PET-MAD-S 1.6 (machine-learned potential) predicts that Zn3Hg3Se2S4 [Cm] has a conventional cell volume (Z = 2) of 570.4 Å³ and a volume per atom of 23.77 Å³.

r2SCAN gives TaRu3 [P63/mmc] a conventional cell volume (8 atoms) of 116.2 Å³.

PBEsol predicts that PdPbI6 [R-3m] has a conventional cell volume (hexagonal axes) of 959.9 Å³, a number of atoms in the cell of 24 and a volume per atom of 40.00 Å³.

r²SCAN+rVV10 gives Hf3VN4 [Pmm2] a conventional cell volume (8 atoms) of 86.38 Å³.

r2SCAN predicts that Sc2Zr3Ge5 [Cmcm] has a conventional cell volume of 756.4 Å³, a number of formula units Z of 4 and a volume per atom of 18.91 Å³.

PBE+D3(BJ) predicts that MoReS3Se [P3m1] has a conventional cell volume (6 atoms) of 105.1 Å³ and a volume per atom of 17.52 Å³.

PBE+D3(BJ) gives Ca3AsPO7 [I4mm] a conventional cell volume (24 atoms) of 287.0 Å³ and a volume per atom of 11.96 Å³.

SevenNet-0 (machine-learned potential) predicts that Zn3BN3 [P4/mmm] has a conventional cell volume of 73.80 Å³ and a number of formula units Z of 1.

HSE03 predicts that Ni4CuAl3 [Pmmm] has a conventional cell volume (8 atoms) of 92.80 Å³.

r2SCAN predicts that LiHgPb2 [R-3m] has a conventional cell volume (hexagonal axes, Z = 3) of 323.6 Å³ and a volume per atom of 26.97 Å³.

PBEsol predicts that YTiSi [P4/nmm] has a conventional cell volume of 119.7 Å³ and a number of atoms in the cell of 6.

r2SCAN gives Na2LiRhH4 [Cmcm] a conventional cell volume of 385.0 Å³, a number of atoms in the cell of 32 and a volume per atom of 12.03 Å³.

r2SCAN predicts that Ti4Ni3Zn [R-3m] has a conventional cell volume (hexagonal axes, Z = 3) of 332.9 Å³.

HSE06 predicts that La12BiNb3O28 [Pm] has a conventional cell volume (44 atoms) of 670.6 Å³.

PBEsol gives Cs2GeCl2I2 [I4/mmm] a conventional cell volume (Z = 2) of 524.6 Å³.

PET-MAD-S 1.6 (machine-learned potential) gives Al2NAs [R3m] a conventional cell volume (hexagonal axes, Z = 3) of 190.3 Å³ and a volume per atom of 15.86 Å³.

PBEsol gives PrMn2Ge2 [I4/mmm] a conventional cell volume (Z = 2) of 166.7 Å³.

r2SCAN gives Pb2NCl [R-3m] a conventional cell volume (hexagonal axes, Z = 3) of 267.8 Å³ and a volume per atom of 22.31 Å³.

rVV10 gives HfSn2S3Se3 [R3] a conventional cell volume (hexagonal axes, Z = 3) of 686.9 Å³.

PET-MAD-S 1.6 (machine-learned potential) predicts that Sc3In2Al [P4/mmm] has a conventional cell volume of 127.6 Å³ and a number of formula units Z of 1.

HSE06+D3 gives Si2HCl5 [P21/c] a conventional cell volume of 915.5 Å³ and a number of formula units Z of 4.

PET-OMat-S (machine-learned potential) predicts that CoAu [P4/mmm] has a conventional cell volume (2 atoms) of 29.15 Å³.

r2SCAN predicts that InAl3P2As2 [Cm] has a conventional cell volume of 366.4 Å³, a number of formula units Z of 2 and a volume per atom of 22.90 Å³.

r2SCAN predicts that ScAgGa2 [P4/mmm] has a conventional cell volume of 70.00 Å³ and a number of formula units Z of 1.

r²SCAN+rVV10 gives Sr2SiS4 [Ama2] a conventional cell volume (Z = 4) of 695.8 Å³.

SevenNet-0 (machine-learned potential) predicts that La2Pd2Al3GaGe2 [C2] has a conventional cell volume of 402.2 Å³, a number of formula units Z of 2 and a volume per atom of 20.11 Å³.

SevenNet-l3i5 (machine-learned potential) predicts that CaAl2HfO6 [Imm2] has a conventional cell volume of 202.8 Å³, a number of formula units Z of 2 and a volume per atom of 10.14 Å³.

PET-OMat-S (machine-learned potential) predicts that Cd5S4Se [R3m] has a conventional cell volume (hexagonal axes, 30 atoms) of 806.0 Å³.

PBEsol predicts that TiWNiAl [F-43m] has a conventional cell volume (Z = 4) of 223.3 Å³ and a volume per atom of 13.96 Å³.

PBEsol gives Pb3C2Ge [C2221] a conventional cell volume (24 atoms) of 549.0 Å³.

PET-OMat-S+D3(BJ) (machine-learned potential) gives mercury telluride (HgTe) [Cm] a conventional cell volume of 422.1 Å³ and a number of atoms in the cell of 12.

optB88-vdW gives cesium silver antimony chloride double perovskite [Fm-3m] a conventional cell volume of 1224 Å³ and a number of atoms in the cell of 40.